DFT results

As1 Mg2 Sb1 Sr1 [P3m1] was studied in r2SCAN, where its calculated band gap Eg equals 1.33 eV. Within r2SCAN, inverse spinel nickel indium sulfide [Imma] (at a temperature of 600 K) is found to have a lattice thermal conductivity along the a axis within a single 100 nm grain of 1.9 W/m·K, a lattice thermal conductivity along the b axis within a single 100 nm grain of 2.1 W/m·K and a lattice thermal conductivity κL of an individual 100 nm crystallite along the c axis of 1.9 W/m·K. Within r2SCAN+U, O5 P1 W1 [Pna2_1] is found to have a Curie temperature of 33 K, a mean-field critical temperature of 156 K, a ΘCW of 156 K and a magnon bandwidth W of 161 meV. Ta1 W7 [P4/mmm] was studied in LDA (remark: doubtful: it includes the strain energy of another functional's geometry), where its ΔHf equals -0.04 eV atom⁻¹. LaPrO2Te [I4mm] was studied in r2SCAN (remark: 4f levels left out), where its energy above the hull (EAH) equals 0.0 meV atom⁻¹, its density equals 6.58 g/cm3 and its heat of formation with spin-orbit effects included equals -3.210 eV atom⁻¹. Within HSEsol, Ge5 O16 Si3 [Cmmm] is found to have a cell volume per atom of 8.5 Å^3/atom. C8H12N6NiO2S2 [P2_1/c] was studied in r2SCAN+rVV10, where its electron density-of-states effective mass equals 20 m_0, its CB effective density of states at 300 K equals 2.2e+21 per cm³, its energy distance to the next-lowest conduction band with the same spin orientation equals 0.13 eV, its hole eff. mass equals 3.5 m_0, its hole effective mass parallel to the layers equals 3.0 m_0 and its hole density-of-states effective mass equals 4.6 m_0. Within optPBE-vdW, Cu1 Rh5 [P-3m1] is found to have a ΔHf of 0.02 eV atom⁻¹.